compound	symmetry	system	theory	remark	result
RbFeHfS3	P-1	-	r²SCAN	-	distance to the convex hull 6 meV per atom; cohesive energy Ec 4.87 eV per atom; crystal density 4.92 g/cm³; formation enthalpy with spin-orbit coupling -1.425 eV per atom
Y2MgRh4P3	P-4m2	-	r²SCAN	-	EFG Vzz (Y) 4.46 ×10²¹ V/m²; EFG asymmetry (Y) 0.56; EFG Vzz (Mg) -1.07 ×10²¹ V/m²; EFG asymmetry (Mg) 0.00; absolute value of eQV_zz/h at the magnesium nucleus 5.13 MHz; position of the highest-frequency peak in the magnesium NQR spectrum 1.54 MHz
TiNi6Sn	P4/mmm	-	r²SCAN	-	unscreened plasma energy of the conduction electrons 2.47 eV; smallest principal Drude plasma energy ħω_p 2.42 eV; lowest volume plasmon energy Ep 15.12 eV; −Re(ε)/Im(ε) at a wavelength of 633 nm 0.32; solar absorptance αs (opaque) 35 %; visible light transmittance of a 10 nm film 17 %
Sr2Rh3Zn	R-3m	-	r²SCAN	-	Re εr at 633 nm wavelength -3.9; Im(ε) at 633 nm 18
InGaAl2P4	P-42m	+0.8% axial strain in the [001] direction	TM	-	strain energy 0.285 meV per atom; σ (uniaxial, tension positive) 0.546 GPa
LiMnO(AsO4)	P-1	-	r²SCAN+U	-	⟨V_Bader⟩(Li) 3.3 Å³; ⟨V_Bader⟩(Mn) 6.6 Å³; ⟨V_Bader⟩(As) 7.3 Å³; ⟨V_Bader⟩(O) 13.1 Å³
Zr2NiGa8	P4/mmm	-	r²SCAN	-	Zr 4d PDOS per atom integrated over occupied states 3.3; occupied Zr 4d band center relative to the Fermi level -3.03 eV; Ni 3d PDOS per atom integrated over occupied states 8.9; occupied Ni 3d band center relative to the Fermi level -2.91 eV; Ga 4s PDOS per atom integrated over occupied states 1.1; occupied Ga 4s band center relative to the Fermi level -7.08 eV
Zr4FeCo	I422	Mo substituting for Zr, 1 in 16	r²SCAN	-	substitutional energy 0.89 eV
ScNiAl2	Cmcm	-	r²SCAN	-	ħΩ_p 4.1 eV; root mean square electron velocity on the Fermi surface 0.50 ×10⁶ m/s; Fermi-level density of states g(EF) summed over spin 0.40 per eV per atom; electron-phonon coupling strength 0.25; transport EPC parameter 0.26; phonon energy ħω where cumulative λtr(ω) reaches λtr/2 23 meV
Si5CGe4	I-4m2	pressurized to 3 GPa	r²SCAN	-	lowest optical-branch frequency at the BZ center (negative for an imaginary mode) 82.04 cm⁻¹
LiLaCl4	I4_1/a	-	r²SCAN + spin-orbit coupling	-	energy separation of the spin-split valence bands 0.00 meV; valence-band spin-splitting coefficient α 0.00 eV Å; spin splitting ΔCB 0.00 meV; conduction band spin splitting parameter αc 0.00 eV Å
ThMgAsN	R-3m	-	r²SCAN	-	EFG Vzz (N) -1.23 ×10²¹ V/m²; EFG asymmetry (N) 0.00; absolute value of eQV_zz/h at the nitrogen nucleus 0.609 MHz; position of the highest-frequency peak in the nitrogen NQR spectrum 0.456 MHz
melt-quenched amorphous InGeSe (atomic ratio In:Ge:Se = 6:23:71)	-	-	r²SCAN+rVV10	a learned potential made the glass	harmonic specific heat at 500 K 0.307 J/g·K; harmonic specific heat at 600 K 0.309 J/g·K
BaNiRh2	R3m	-	r²SCAN + spin-orbit coupling	-	orbital moment of Ni for a-axis magnetisation 0.060 μ_B
Fr5SbTe4	P1	-	r²SCAN+D4	-	net spin moment 0.00 Bohr magnetons per atom
YNiP	P6_3/mmc	-	r²SCAN	-	percent expansion of the a axis for 1% volume expansion 0.23; percent c-axis strain at 1% volumetric strain 0.54
nickel chromate	Cmcm	-	r²SCAN	-	net spin moment 0.00 Bohr magnetons per atom
PdPt2Se4	Fd-3m	-	r²SCAN	-	interband contribution to ε2 at 0.5 eV 4.9; interband contribution to ε2 at 0.75 eV 5.7; interband contribution to ε2 at 1 eV 28; interband contribution to ε2 at 1.25 eV 33; interband contribution to ε2 at 1.5 eV 25; interband contribution to ε2 at 2 eV 24
Rb2SrCaAs2	P-4m2	neutral Rb-on-Sr antisite, 24-atom cell	PBEsol	-	calculated widest band gap in the vicinity of the Fermi level 0.904 eV; calculated E_LUMO − E_HOMO 0.000 eV
amorphous Nb76Ti24 oxide	-	-	r²SCAN+rVV10	a learned potential made the glass	harmonic specific heat at 500 K 0.617 J/g·K; harmonic specific heat at 600 K 0.640 J/g·K
silver cyanide	R3m	-	AFQMC	-	cohesive energy Ec 4.614 eV per atom
TiMnSb	P4/nmm	-	r²SCAN	-	a 4.118 angstrom; cell parameter along the c axis 6.057 angstrom; crystal density 7.260 g/cm³; mean distance to the closest neighbouring atom 2.564 angstrom
Y3HfZn4	P4/mmm	-	MACE-MPA-0 (machine-learned potential)	-	C44 43.69 GPa; Poisson's ratio from the Hill-averaged bulk and shear moduli 0.290; polycrystalline longitudinal elastic wave velocity vl 3.730 km s⁻¹; vt (polycrystal) 2.028 km s⁻¹; Debye temperature from elastic constants 242.4 K
Li3NiCoMnO6	C2	-	PBEsol	-	Ni spin moment 1.45 μ_B; Mn spin moment 2.37 μ_B
C26H24CuN6O6	P-1	-	HSE06	-	max abs(m) in Cu atomic spheres 0.72 μ_B
LaY5S6	C2/m	-	r²SCAN	-	stiffness matrix element C11 155 GPa; stiffness matrix element C12 54.9 GPa; stiffness matrix element C13 79.9 GPa; stiffness matrix element C22 156 GPa; stiffness matrix element C23 80.2 GPa; stiffness matrix element C33 129 GPa
Rb3Y3PuSe8	R-3m	-	r²SCAN+rVV10	-	EFG Vzz (Rb) -4.90 ×10²¹ V/m²; EFG asymmetry (Rb) 0.36; absolute value of eQV_zz/h at the rubidium nucleus 15.8 MHz; position of the highest-frequency peak in the rubidium NQR spectrum 8.09 MHz; EFG Vzz (Y) 1.76 ×10²¹ V/m²; EFG asymmetry (Y) 0.38
MnFe5	Amm2	-	r²SCAN	-	crystal density 7.34 g/cm³
Ti6Al2C	Fm-3m	-	MACE-MPA-0 (machine-learned potential)	-	bulk modulus 145 GPa
CaY2S4	Pnma	-	r²SCAN	-	stiffness matrix element C44 17.6 GPa; stiffness matrix element C55 35.2 GPa; stiffness matrix element C66 41.2 GPa
Sc3RuC4 on SiGe(001)	-	-	r²SCAN with HSE06 band edges	this method failed its lab check	Schottky barrier Φn 0.40 eV; Schottky barrier Φp 0.63 eV
Sr2MgS3	Pnma	-	r²SCAN	-	maximum polar-mode LO frequency ωLO 405 cm⁻¹